First-principles data

- Bi2Se2S (space group R-3m): r2SCAN meta-GGA net magnetization 0.00 μB per atom
- Ca<sub>5</sub>Pb<sub>2</sub>SnBr<sub>16</sub> (calcium lead tin bromide) (space group No. 8): HSEsol net magnetization 0.00 μB per atom
- Rb<sub>3</sub>Re<sub>2</sub>NCl<sub>10</sub> (space group No. 139): r²SCAN+rVV10 net magnetization 0.00 μB per atom
- Rh<sub>2</sub>Pd<sub>5</sub>Pt<sub>5</sub> intermetallic (space group No. 12): r2SCAN meta-GGA net magnetization 0.54 μB per atom